DFT results

formula, symmetry, method, remark, result
YGaGe2, "P4/mmm, tetragonal", r2SCAN meta-GGA, -, elastic constant (C11) 117 GPa; elastic constant (C12) 54.0 GPa; elastic constant (C13) 63.9 GPa; elastic constant (C33) 107 GPa; elastic constant (C44) 41.7 GPa; elastic constant (C66) 42.5 GPa
ZnNbO3F, "C2/m, monoclinic", r2SCAN meta-GGA, -, elastic constant (C46) -14.4 GPa
Sr2IrPt3Ge4, "P-4m2, tetragonal", r2SCAN meta-GGA, -, elastic constant (C11) 171 GPa; elastic constant (C12) 72.6 GPa; elastic constant (C13) 99.5 GPa; elastic constant (C33) 171 GPa; elastic constant (C44) 62.3 GPa; elastic constant (C66) 31.7 GPa
FeCrV2O8, "C2/m, monoclinic", r²SCAN+U, -, elastic constant (C11) 228 GPa; elastic constant (C12) 127 GPa; elastic constant (C13) 109 GPa; elastic constant (C22) 222 GPa; elastic constant (C23) 107 GPa; elastic constant (C33) 286 GPa
Sr3Ca2Bi3, "P6_3/mcm, hexagonal", r²SCAN+rVV10, -, elastic constant (C11) 80.6 GPa; elastic constant (C12) 24.1 GPa; elastic constant (C13) 11.7 GPa; elastic constant (C33) 54.6 GPa; elastic constant (C44) 18.9 GPa
C7H14O2Cl2, P1, r²SCAN+rVV10, -, elastic constant (C24) 5.9 GPa; elastic constant (C25) -0.2 GPa; elastic constant (C26) -2.3 GPa; elastic constant (C34) 15.7 GPa; elastic constant (C35) -5.7 GPa; elastic constant (C36) -2.1 GPa
LuBiO4, "P2_1/c, monoclinic", r2SCAN meta-GGA, elastically unstable, elastic constant (C11) 185 GPa; elastic constant (C12) 61.1 GPa; elastic constant (C13) 55.8 GPa; elastic constant (C22) 254 GPa; elastic constant (C23) 64.4 GPa; elastic constant (C33) 227 GPa
Ba2Ni3O8, "C2/m, monoclinic", r²SCAN+U, -, elastic constant (C11) 185 GPa; elastic constant (C12) 68.7 GPa; elastic constant (C13) 107 GPa; elastic constant (C22) 183 GPa; elastic constant (C23) 88.4 GPa; elastic constant (C33) 200 GPa
Y3CoAg, "P-1, triclinic", r2SCAN meta-GGA, -, elastic constant (C11) 71.6 GPa; elastic constant (C12) 50.7 GPa; elastic constant (C13) 37.6 GPa; elastic constant (C22) 69.0 GPa; elastic constant (C23) 43.2 GPa; elastic constant (C33) 90.8 GPa
TmCuB5O10, "Ibam, orthorhombic", r2SCAN meta-GGA, -, elastic constant (C44) 147 GPa; elastic constant (C55) 36.0 GPa; elastic constant (C66) 22.4 GPa
Ti3Rh2Ga3, "P-62m, hexagonal", r2SCAN meta-GGA, -, elastic constant (C11) 233 GPa; elastic constant (C12) 126 GPa; elastic constant (C13) 103 GPa; elastic constant (C33) 221 GPa; elastic constant (C44) 83.1 GPa
MgGa2O4, "R3m, rhombohedral", r2SCAN meta-GGA, -, elastic constant (C11) 337 GPa; elastic constant (C12) 131 GPa; elastic constant (C13) 104 GPa; elastic constant (C33) 332 GPa; elastic constant (C44) 76.7 GPa; elastic constant (C14) 30.8 GPa
SrSc2(SeO3)4, "P-1, triclinic", r2SCAN meta-GGA, -, elastic constant (C24) 11.4 GPa; elastic constant (C25) -4.6 GPa; elastic constant (C26) -2.5 GPa; elastic constant (C34) 14.9 GPa; elastic constant (C35) 11.7 GPa; elastic constant (C36) 9.5 GPa
LuAu2, "I4/mmm, tetragonal", r2SCAN meta-GGA, -, elastic constant (C11) 152 GPa; elastic constant (C12) 103 GPa; elastic constant (C13) 88.8 GPa; elastic constant (C33) 232 GPa; elastic constant (C44) 44.3 GPa; elastic constant (C66) 84.4 GPa
Mg3Cu2Zn, P4/mmm, r2SCAN meta-GGA, -, elastic constant (C11) 90.5 GPa; elastic constant (C12) 59.4 GPa; elastic constant (C13) 61.5 GPa; elastic constant (C33) 82.3 GPa; elastic constant (C44) 68.4 GPa; elastic constant (C66) 66.9 GPa
MgTi2(PO4)3, R-3c, r²SCAN+U, -, elastic constant (C11) 250 GPa; elastic constant (C12) 112 GPa; elastic constant (C13) 83.2 GPa; elastic constant (C33) 188 GPa; elastic constant (C44) 61.4 GPa; elastic constant (C14) -2.4 GPa